## In₃AlP₂Sb₂ (Cmm2, orthorhombic)
DFT-r2SCAN results
unit-cell volume (16 atoms): 459.1 Å³

## cubic V₃Si
DFT-PBEsol results
unit-cell volume: 100.6 Å³
number of atoms in the cell: 8